First-principles data

ScMg$_3$W$_6$Si$_8$ (#1)
functional: DFT (PBEsol)
DOS asymmetry about the Fermi level (excess of states just below over just above): -41 %
DOS on the side of E$_F$ with fewer states: 0.21 per eV per atom